Computed values

rhombohedral Ba4Ce2BiNbO12 in R-3 / DFT-HSE06 / calculated band gap with spin-orbit coupling: 2.47 eV
orthorhombic V2Rh5Ir in Amm2 / DFT-r2SCAN / calculated band gap with spin-orbit coupling: 0.00 eV
Hf2Ni2Sn in P4/mbm / DFT-r2SCAN / calculated band gap with spin-orbit coupling: 0.00 eV
Li4Pu3ZrSe8 in R-3m / DFT-r2SCAN / calculated band gap with spin-orbit coupling: 0.00 eV
tetragonal Mn2RuSn in I-4m2 / DFT-r2SCAN / calculated band gap with spin-orbit coupling: 0.00 eV
orthorhombic ScAu in Pnma / DFT-r2SCAN / calculated band gap with spin-orbit coupling: 0.00 eV; vs expt.: ScAu (CsCl type, Pm-3m): band gap = 0 eV (a metal, no gap)
AgGa0.1In0.9O2 in R-3m, random alloy / DFT-HSE06 / calculated band gap with spin-orbit coupling: 1.62 eV / least direct gap at the points calculated: 2.58 eV / calculated gap bowing: 0.29 eV
orthorhombic Cu4HgF12 in Immm / DFT-r2SCAN / calculated band gap with spin-orbit coupling: 0.00 eV
hexagonal Hf3SnN2 in P6_3/mmc / DFT-HSE06 / calculated band gap with spin-orbit coupling: 0.00 eV
orthorhombic Sc3Ir in Pnma / DFT-r2SCAN / calculated band gap with spin-orbit coupling: 0.00 eV
orthorhombic Hf3TaN2 in Cmcm / DFT-HSE06 / calculated band gap with spin-orbit coupling: 0.00 eV
ZnTixGe1−xO3 (x = 0.875) in R-3, random alloy / DFT-HSE06 / calculated band gap with spin-orbit coupling: 4.78 eV / calculated least direct gap: 4.88 eV / calculated gap bowing: 3.37 eV
In2Se2.889O0.111 in P6_1, random alloy / DFT-HSE06 / calculated band gap with spin-orbit coupling: 1.81 eV
rhombohedral BiMgRh2O6 in R3 / DFT-r2SCAN / calculated band gap with spin-orbit coupling: 0.00 eV
Sc6Pt5Al in P2/m / DFT-r2SCAN / calculated band gap with spin-orbit coupling: 0.00 eV
CaTaGe in P4/nmm / DFT-r2SCAN / calculated band gap with spin-orbit coupling: 0.00 eV